Simulation summary

intermetallic TaV4W3 (space group Pmmm, #47) by r²SCAN → field gradient Vzz (Ta) 3.89 ×10²¹ V/m², field gradient's asymmetry (Ta) 0.36, quadrupole coupling size (Ta) 298 MHz, highest NQR line (Ta) 63.0 MHz
Li4RhGeO6 (space group C2, #5) by r²SCAN → nearest neighbours (Ge–O) 1.89 Å, nearest neighbours (Rh–O) 1.95 Å, nearest neighbours (Li–O) 2.04 Å
sinoite (Si2N2O), vacancy–vacancy complex (v_N–v_Si) by HSE06 (remark: v_N–v_Si can rearrange into a lower defect) → transition level above valence band (+2/+1) 0.39 eV, transition level below conduction band (+2/+1) 6.22 eV, transition level above valence band (+1/0) 0.95 eV, transition level below conduction band (+1/0) 5.65 eV
LaTaO4 (space group Cmc21), -1.5% biaxial strain in the (100) plane by PET-MAD-S 1.6 (machine-learned potential) → lowest optical phonon at the zone centre (negative if imaginary) 28.09 cm⁻¹
intermetallic W2V3MoCr2 (space group I4mm, #107) by MACE-MPA-0 (machine-learned potential) → volume 14.0 Å³ per atom
magnesium titanium oxide Mg3Ti2O7 (space group P-1, #2) by r²SCAN → density 3.48 g/cm³, energy above competing phases 65 meV/atom, cohesive energy 6.00 eV/atom
intermetallic TaMn3Ni12 (space group P4/mmm, #123) by r2SCAN + SOC → spin magnetisation 1.04 T
lithium platinum oxide Li2PtO3 (space group C2/m, #12) by r²SCAN → shear modulus 57.2 GPa, Young's modulus 148 GPa, Poisson ratio 0.29, density 7.67 g/cm³, hydrostatic bulk modulus 115 GPa, universal anisotropy index 0.45
Sr3SeF3 (space group R-3, #148) by r²SCAN → distance to the next valence band 2.85 eV
rubidium cadmium tin telluride Rb2CdSnTe4 (space group I-42m, #121) by HSE06 → calculated least direct gap 1.83 eV, calculated band gap with spin-orbit coupling 1.27 eV
intermetallic ErAu (space group Pm-3m, #221) by optB88-vdW → energy of formation -0.96 eV per atom
Ba3TeS2 (space group P-3m1) by r2SCAN+rVV10 → gap slope with pressure -52.0 meV/GPa, calculated gap slope with log volume 2.13 eV, calculated least direct gap slope with log volume 2.09 eV, hydrostatic bulk modulus 41.0 GPa
Bi3Mg2Sb3O14 (space group R-3m) by r²SCAN (remark: has imaginary modes) → electronic permittivity 4.76, refractive index 2.18, birefringence 0.006, reflectance below the gap 0.138, electronic polarisability 37.2 Å³ per formula unit, highest polar longitudinal frequency 748 cm-1
LiBa4CuO4(CO3)2 (space group I-42m, #121) by r²SCAN → vibrational free energy (50 K) 74 meV/atom, vibrational free energy (100 K) 71 meV/atom, vibrational free energy (200 K) 58 meV/atom, vibrational free energy (298 K) 38 meV/atom, vibrational free energy (600 K) -61 meV/atom, vibrational free energy (1000 K) -246 meV/atom
HgHBr (space group P1) by optB88-vdW → energy of formation -0.44 eV per atom
magnesium mercury zinc telluride Mg2Hg2Zn3Te7 (space group R3m, #160) by PBEsol → energy of formation -0.43 eV per atom
CdGaSbTe (space group R3m) by PBEsol → lowest optical phonon at the zone centre (negative if imaginary) 33.58 cm⁻¹
WSn3S6Te2 (space group P3m1, #156) by r2SCAN+rVV10 → lowest optical phonon at the zone centre (negative if imaginary) -93.47 cm⁻¹
scandium indium tungsten nitride ScInW2N6 (space group Pm, #6), -1% equibiaxial strain in (100) by r²SCAN → lowest optical phonon at the zone centre (negative if imaginary) 57.85 cm⁻¹
dysprosium sulfide Dy2S3 (space group Pnma, #62) by r²SCAN (remark: 4f levels left out) → energy above hull 7 meV/atom, density 6.52 g/cm³ [experiment: density 6.5 g/cm³ (type A)]
IrBrCl2 (space group C2/m, #12) by r2SCAN + SOC → valence spin splitting 0.00 meV, valence spin splitting coefficient α 0.00 eV Å, conduction spin splitting 0.00 meV, conduction spin splitting coefficient α 0.00 eV Å
RuGa2 (space group Fddd) by r²SCAN → energy above hull 0.0 meV/atom, cohesive energy 4.43 eV/atom, density 9.51 g/cm³
glassy Sr20Ti20O60, germanium-on-titanium substitution by HSE06 (remark: this method missed its lab check; a learned potential made the glass; only 3 of 6 sites gave a value) → standard deviation over sites of the vertical level above valence band (charge +1 to 0) 0.16 eV
C14H10N4O6Zn (space group P-1, #2) by r2SCAN+rVV10 → calculated least direct gap 2.73 eV
intermetallic NbAu (space group Pmma, #51) by r²SCAN → energy of formation -0.14 eV per atom
Al2SnF8 (space group P2/c) by r²SCAN → density 3.72 g/cm³, energy above competing phases 21 meV/atom, cohesive energy 5.04 eV/atom
intermetallic V5Mo6Mn (space group Immm, #71) by r²SCAN → site moments (Mn) 1.10 μB
Rh7CuGe8 (space group Pm), (021) surface by RPBE → adsorption energy of H by RPBE -0.16 eV
(100)-oriented rock-salt LaSe surface, LaSe-terminated, with LaSe beneath by r2SCAN+rVV10 → work function 2.41 eV
film of ScSb(100) on Y2GeO5(10-1) by r2SCAN+rVV10 (remark: this method failed a lab check: work of separation) → work of separation 0.90 J/m²
Ag2Zn(CO3)2 (space group R-3, #148), at T = 300 K by r²SCAN → frequency below which heat is carried (50%) 46 cm-1, frequency below which heat is carried (90%) 191 cm-1
In(101) on HfO2(100) (polar orthorhombic hafnia structure) by r2SCAN+rVV10 with HSE06 band edges → electron barrier 1.55 eV